| compound | symmetry | case | functional | remark | result |
|---|---|---|---|---|---|
| orthorhombic Ta2NbHfGe2 | Cmcm, #63 | - | r²SCAN | - | mean distance from Nb to its 5 nearest neighbours 2.752 Å |
| hexagonal Al2GaC | P63/mmc, #194 | - | r²SCAN | - | bulk modulus 115 GPa |
| orthorhombic Ti4N | Cmmm, #65 | - | r²SCAN | without LO-TO splitting | top optical phonon 589 cm⁻¹ |
| La3Mg7Cu4 | C2/m | - | r²SCAN | - | elastic constant (C44) 24.4 GPa; elastic constant (C55) 8.6 GPa; elastic constant (C66) 12.4 GPa; elastic constant (C15) -6.3 GPa; elastic constant (C25) -2.6 GPa; elastic constant (C35) 3.9 GPa |
| Nb4Pt | I4/m | - | PET-OMat-S (machine-learned potential) | - | shear modulus (Hill average) 58.19 GPa; Young's modulus (Hill average) 158.1 GPa; elastic constant C11 269.2 GPa; elastic constant C12 137.9 GPa; elastic constant C13 151.3 GPa; elastic constant C33 254.8 GPa |
| tetragonal Ni2CoCr | I-4m2, #119 | - | r²SCAN | - | site moments (Cr) 2.46 μB; site moments (Co) -1.61 μB |
| TaN (10-10) [P-6m2]/AgInS2 (110) junction, fit 3 | - | - | r²SCAN+rVV10 | - | shortest distance across 2.35 Å; interface dipole -0.335 eV |
| tetragonal BaNa6O4 | P42/nmc, #137 | - | r²SCAN | - | energy of formation -1.58 eV per atom |
| CaInGaF6 | P312 | - | r²SCAN | - | computed band gap 4.13 eV |
| orthorhombic CaN2H14B2 | Pbcn, #60 | (100) facet, terminated by 2 H (out of 3 H), with H, HB (out of NH2B), NH (out of NH2B), H, H (out of 3 H) and Ca beneath, from the bulk band edges | HSE06 | - | surface electron affinity 0.76 eV |
| rhombohedral WMn3O6 | R-3, #148 | tantalum replacing tungsten (Ta(W)) (site 1 of 2), 1 in 4 | PBEsol | not the ground state | net spin moment of the cell 59 μB; largest spin moment on one atom 4.317 μB |
| cubic Cr | Pm-3n, #223 | - | r²SCAN | - | energy of formation 0.35 eV per atom |
| tetragonal Fe2TaB2 | I4/mmm, #139 | - | r²SCAN | - | field gradient Vzz (B) -0.30 ×10²¹ V/m²; field gradient's asymmetry (B) 0.00; quadrupole coupling size (B) 0.291 MHz; highest NQR line (B) 0.145 MHz |
| monoclinic ScMgCa2Se4 | P2/m, #10 | - | r²SCAN | - | reflectance (450 nm) 16 %; reflectance (550 nm) 13 %; reflectance (633 nm) 10 %; reflectance (650 nm) 10 % |
| hexagonal Al3CoPt2Ti3 | P-62m, #189 | - | PBEsol | - | bulk modulus 168 GPa |
| rhombohedral CrLiNa2Cl6 | R3, #146 | - | r²SCAN+U | - | magnetisation 0.16 T |
| monoclinic Sn2ZnSiO5 | P21/c, #14 | - | r²SCAN+rVV10 | - | computed least direct gap 2.37 eV |
| rhombohedral Mo2ThInN5 | R3, #146 | - | r²SCAN | - | volume 13.3 Å³ per atom |
| CaMg2Pt | Cmcm | - | r²SCAN | - | volume 22.7 Å³ per atom |
| monoclinic WSn2O5 | P21/c, #14 | conduction-band electrons | r²SCAN+SOC | - | Seebeck coefficient at 300 K (doping 1e+18 per cm³) -602 μV/K; Seebeck coefficient at 300 K (doping 1e+19 per cm³) -404 μV/K; Seebeck coefficient at 300 K (doping 1e+20 per cm³) -209 μV/K; Seebeck coefficient at 300 K (doping 1e+21 per cm³) -44 μV/K |
| Ba2CaOsO6 | Fm-3m | - | r²SCAN | - | states at the Fermi level per eV per atom of its element (Ba 5d) 0.11; states at the Fermi level per eV per atom of its element (Ca 3d) 0.043; states at the Fermi level per eV per atom of its element (Os 5d) 2.34; states at the Fermi level per eV per atom of its element (O 2p) 0.41 |
| orthorhombic Sn2Ni2Mg | Pmmn, #59 | (010) facet, Sn2Ni2Mg-terminated, with Sn2Ni2Mg beneath | r²SCAN | - | work function 4.27 eV |
| tetragonal ZnMg2La3 | P4/mmm, #123 | - | r²SCAN | - | states at the Fermi level per eV per atom of its element (La 5d) 1.46; states at the Fermi level per eV per atom of its element (La 4f) 0.12; states at the Fermi level per eV per atom of its element (Zn 3d) 0.019 |
| orthorhombic CuZr2Si | Pmc21, #26 | - | r²SCAN | - | net moment 0.00 μB per atom |